| formula | space group | theory | remark | result |
|---|---|---|---|---|
| CaYCuTe2Se | Cmcm | r2SCAN with spin–orbit coupling | The undoped crystal's own electrons and holes change the coefficient by 10 μV/K or more up to 10¹⁹ per cm³ at 900 K, and the second set's often at heavier doping and lower temperature too. Those values hang on the gap, and on giving electrons and holes the same relaxation time. r2SCAN usually makes a gap too narrow. HSE06 gives these bands a gap of 1.01 eV | σaa/τ at zero doping and T = 600 K 0.0061 ×10¹⁸ per Ω m s; σaa/τ at zero doping and T = 900 K 0.11 ×10¹⁸ per Ω m s; intrinsic electrical conductivity in the b direction divided by the relaxation time at 600 K 0.0033 ×10¹⁸ per Ω m s; intrinsic electrical conductivity in the b direction divided by the relaxation time at 900 K 0.059 ×10¹⁸ per Ω m s; undoped electrical conductivity over relaxation time along the c axis at 600 K 0.0033 ×10¹⁸ per Ω m s; undoped electrical conductivity over relaxation time along the c axis at 900 K 0.048 ×10¹⁸ per Ω m s |
| half-Heusler BiRhTi | - | r2SCAN with spin–orbit coupling | The undoped crystal's own electrons and holes change the coefficient by 10 μV/K or more up to 10¹⁹ per cm³ at 900 K, and the second set's often at heavier doping and lower temperature too. Those values hang on the gap, and on giving electrons and holes the same relaxation time | undoped electrical conductivity over relaxation time at 600 K 0.0031 ×10¹⁸ per Ω m s; undoped electrical conductivity over relaxation time at 900 K 0.11 ×10¹⁸ per Ω m s |
| ordered SnTe₀.₂Se₀.₈ | #12 | r2SCAN with spin–orbit coupling | The undoped crystal's own electrons and holes change the coefficient by 10 μV/K or more up to 10¹⁸ per cm³ at 300 K, up to 10¹⁹ at 600 K and up to 10²⁰ at 900 K, and the second set's often at heavier doping and lower temperature too. Those values, of which some even have their sign reversed, hang on the gap, and on giving electrons and holes the same relaxation time. r2SCAN usually makes a gap too narrow. HSE06 gives these bands a gap of 0.14 eV | smallest eigenvalue of the σ/τ tensor at zero doping and 300 K 0.32 ×10¹⁸ per Ω m s; smallest eigenvalue of the σ/τ tensor at zero doping and 600 K 3.6 ×10¹⁸ per Ω m s; smallest eigenvalue of the σ/τ tensor at zero doping and 900 K 10 ×10¹⁸ per Ω m s |
| BeP2 | P41212 | r2SCAN with spin–orbit coupling | - | σaa/τ at zero doping and T = 900 K 0.00064 ×10¹⁸ per Ω m s; undoped electrical conductivity over relaxation time along the c axis at 900 K 0.0011 ×10¹⁸ per Ω m s |
| pyrite-type MgTe₂ | - | HSE06 with spin–orbit coupling | - | undoped electrical conductivity over relaxation time at 900 K 0.00026 ×10¹⁸ per Ω m s |
| Ba3TeS2 | P-3m1 | r2SCAN with spin–orbit coupling | - | undoped electrical conductivity over relaxation time at 900 K 0.00030 ×10¹⁸ per Ω m s |
| SnMgBaSb₂ | #36 | r2SCAN with spin–orbit coupling | The undoped crystal's own electrons and holes change the coefficient by 10 μV/K or more up to 10²¹ per cm³ at 300 K, up to 10²¹ at 600 K and up to 10²¹ at 900 K, and the second set's often at heavier doping and lower temperature too. Those values, of which some even have their sign reversed, hang on the overlap, and on giving electrons and holes the same relaxation time. r2SCAN can close a real gap. HSE06 gives these bands no gap | undoped electrical conductivity over relaxation time at 300 K 38 ×10¹⁸ per Ω m s; undoped electrical conductivity over relaxation time at 600 K 40 ×10¹⁸ per Ω m s; undoped electrical conductivity over relaxation time at 900 K 41 ×10¹⁸ per Ω m s |
| InSiTe₃ | #12 | HSE06 with spin–orbit coupling | - | undoped electrical conductivity over relaxation time at 600 K 0.00092 ×10¹⁸ per Ω m s; undoped electrical conductivity over relaxation time at 900 K 0.034 ×10¹⁸ per Ω m s |